Computed values

When N on Se's site in Ba2SiSe4 (P21/m) (site 4f at 0.01 0.51 0.28) is calculated with r²SCAN+rVV10 with HSE06 band edges (remark: further charges may be stable), the number of unpaired electrons in the 0 charge state is 1 and the number of unpaired electrons in the -1 charge state is 0.00. We ran r²SCAN+rVV10 on monoclinic ZrHf₂TaN₄ (No. 10) and found that its electronic density of states near the Fermi level (within about 0.2 eV) is 0.342 states/eV per atom. When trigonal Tl₃Mn₂SnBr₉ (No. 164) is calculated with HSE06, the magnitude of the largest Mn magnetic moment within atomic spheres is 4.47 Bohr magnetons. We ran HSE06 with spin–orbit coupling on Ag2MgSnSe4 (I-42m) and found that its intrinsic carrier conc. (T = 600 K) is 1.4e+15 cm⁻³ and its intrinsic carrier conc. (T = 900 K) is 7.7e+16 cm⁻³. When cubic Cu₅FeO₈ (No. 216) is calculated with r²SCAN+U shifted to the HSE06 gap, the α_direct at λ = 589 nm is 47 per μm and the limiting efficiency of a 0.5-micrometre-thick solar cell based on the direct absorption spectrum is 18.6 %. When trigonal Cd₂Os(CN)₆ (No. 162) is calculated with r2SCAN, the static k value is 7. We ran r2SCAN on orthorhombic FeCo₂Al₈ (No. 71) and found that its cell volume per atom is 14 Å^3/atom. When hexagonal LaYPt₄Sn₂ (No. 187) is calculated with r2SCAN, the N_5d(EF) of La in states/(eV·La atom) is 0.57, the N_4f(EF) of La in states/(eV·La atom) is 0.066, the N_4d(EF) of Y in states/(eV·Y atom) is 0.46, the N_5d(EF) of Pt in states/(eV·Pt atom) is 0.20, the N_5s(EF) of Sn in states/(eV·Sn atom) is 0.035 and the N_5p(EF) of Sn in states/(eV·Sn atom) is 0.57. When Mo(Si) in amorphous Si₄N₂O₅ (site-averaged value, EF = Ev, elemental references Mo (bcc, A2) and Si) is calculated with r2SCAN (remark: the same calculation in HSE06 failed its lab check in oxides; a learned potential made the glass), the E_form for charge state +2 is 3.15 eV, the E_form for charge state +1 is 2.51 eV, the E_form for charge state 0 is 3.83 eV and the E_form for charge state -1 is 6.96 eV. We ran r²SCAN+rVV10 on USn4Se7 (Cm) and found that its μ0M is 0.067 T and its spin polarization at EF is 75 %. When monoclinic Ba₆P₂I₃Cl (No. 12) is calculated with r²SCAN+rVV10, the 5p-projected electron count per Ba site in the occupied bands is 6.0, the occupied Ba 5p band center relative to the Fermi level is -14.75 eV, the 3p-projected electron count per P site in the occupied bands is 5.0, the occupied P 3p band center relative to the Fermi level is -2.30 eV, the 5p-projected electron count per I site in the occupied bands is 5.7 and the occupied I 5p band center relative to the Fermi level is -5.46 eV. We ran r²SCAN+rVV10 on hexagonal Pd₂AsSe (No. 187) and found that its a-axis plasma frequency is 5.40 eV, its ωp,b is 5.40 eV, its c-axis plasma frequency is 5.85 eV and its largest principal plasma frequency is 5.85 eV. When Cr₃C₂(100)/GeSb₂Te₄(0001) is calculated with r²SCAN+rVV10, the closest atomic contact across the interface is 2.54 Å and the interface dipole (ID) is 0.12 eV. When monoclinic ordered RhSn₀.₂₅Si₀.₇₅ (No. 6) is calculated with r2SCAN, the calculated energy band gap is 0.0 eV. We ran r2SCAN on sigma-phase Ta₂Al (absolute temperature 600 K) and found that its cutoff frequency for 50% of the phonon heat transport is 72 cm-1 and its cutoff frequency for 90% of the phonon heat transport is 125 cm-1. We ran r2SCAN on Zr2NiGe (P21/m) and found that its electric field gradient Vzz at Ni is 0.58 ×10²¹ V/m², its EFG asymmetry (Ni) is 0.43, its Ni NQCC (absolute value) is 2.26 MHz, its frequency of the uppermost Ni NQR line is 1.16 MHz, its electric field gradient Vzz at Ge is -1.99 ×10²¹ V/m² and its EFG asymmetry (Ge) is 0.48.